[r²SCAN] Ba4PtO6 in R-3c: hole mass (in the ab plane) = 1.8 m_e, hole mass (along c) = 1.3 m_e
[PET-MAD-S 1.6 (machine-learned potential)] Zr6C5O in C2/m, neutral C-site vacancy (VC) (site 2 of 3), supercell size: 36 atoms, reference: pure elements: defect formation energy = 1.98 eV
[r2SCAN+U] Zn2Fe7O12 in I4_1/amd: other spins edge below the valence band top = 1.57 eV, other spins edge above the conduction band bottom = 1.93 eV
[r²SCAN] Cu2Cd0.625Zn0.375GeS4 in Pmn2_1, random substitutional alloy: mixing energy = 3.3 meV/atom, interaction parameter = 0.113 eV per shared site, density = 4.54 g/cm³, volume above Vegard's law = 0.0 %
[r²SCAN] La2Pd3Zn4Ga in P-4m2: permittivity at 633 nm (ε1) = -9.2, permittivity at 633 nm (ε2) = 15
[PBEsol+SOC] HfVTi2S8 in P3m1: largest spin moment on one atom = 1.077 μB, largest orbital moment on one atom, in size = 0.011 μB
[r²SCAN] Cu2AuZn2 in P4/mbm: interband ε2 (0.5 eV) = 56, interband ε2 (0.75 eV) = 52, interband ε2 (1 eV) = 37, interband ε2 (1.25 eV) = 25, interband ε2 (1.5 eV) = 15, interband ε2 (2 eV) = 20
[r²SCAN] WRh2Pt2 in C2/m: nearest neighbours (Rh–Rh) = 2.67 Å, nearest neighbours (Rh–Pt) = 2.70 Å, nearest neighbours (W–Rh) = 2.72 Å
[HSE] Mn2ScZrS6 in R3: theoretical band gap = 0.00 eV
[r2SCAN+U shifted to the HSE06 gap] BaLa3Ti4O12 in P1: theoretical onset above band gap = 0.27 eV, onset of direct absorption at 10 per μm = 1.77 eV, direct absorption at 589 nm = 22 per μm, efficiency of an ideal solar cell 0.5 μm thick by direct absorption = 24.7 %
[r2SCAN+rVV10] Ba2TbInSe5 in Cmc2_1 (remark: 4f levels left out): theoretical band gap = 1.57 eV
[r2SCAN with HSE06 band edges] β-K2CO3 in C2/c, interstitial H, in the growth that favours it most: formation energy with Fermi level in mid gap = 1.57 eV
[r2SCAN+rVV10 with HSE06 band edges] Sr2CaP2 in Ibam, substitutional Eu on the Ca site (EuCa): unpaired electrons (charge +1) = 6, unpaired electrons (charge 0) = 7
[r2SCAN with spin–orbit coupling] AuInSe2 in I-42m: undoped conductivity over relaxation time (900 K) = 0.00019 ×10¹⁸ per Ω m s
[r²SCAN] Sc4PdZn2Ga in R-3m: nearest neighbours (Sc–Pd) = 2.85 Å, nearest neighbours (Sc–Zn) = 2.85 Å, nearest neighbours (Sc–Ga) = 2.89 Å
[r²SCAN] Ti5Mn4 in P-3m1: wavelength (dip in reflectance) = 580 nm, reflectance (dip in reflectance) = 45 %
[r²SCAN] Ac2Ge2O7 in Fd-3m: volume = 13.2 Å³/atom
[r2SCAN shifted to the HSE06 gap] Sc3RhS6 in R-3: refractive index at 589 nm (across c) = 3.01, refractive index at 589 nm (along c) = 4.26
[r²SCAN] Mg4Pt2Cu in R-3m: interband ε2 (3 eV) = 7.8, interband ε2 (5 eV) = 3.9
[TM] BaAg2Sn2 in I4/mmm, biaxial ε∥ = -1.5%, (100) plane: density of states within about 0.2 eV of the Fermi level = 0.364 states/eV per atom, energy relative to the unstrained cell = 5.651 meV/atom, mean in-plane stress, positive in tension = -2.084 GPa
[r²SCAN] Nb6InSb (210) surface in Pm-3: work function = 4.03 eV
[r²SCAN] Ba2AuSn2 in C2/m: permittivity at 633 nm (ε1) = 5.5, permittivity at 633 nm (ε2) = 15
[GGA-PBEsol] SrLaAg2Ga2 in P-3m1: density of states within about 0.2 eV of the Fermi level = 0.838 states/eV per atom, shear modulus (Hill average) = 18.88 GPa, Young's modulus (Hill average) = 50.00 GPa, elastic constant C11 = 98.33 GPa, elastic constant C12 = 42.07 GPa, elastic constant C13 = 35.96 GPa
[r²SCAN] CoRhAl2 in P4/mmm: nearest neighbours (Co–Al) = 2.53 Å, nearest neighbours (Rh–Al) = 2.53 Å